DFT results

Cu2ScInO4 in P2/m
functional: the study of doping limits (r2SCAN, against HSE06's band edges)
lowest Fermi level attainable by p-type doping, referenced to the VBM: -0.27 eV
CBM energy minus n-type Fermi-level pinning energy: 0.74 eV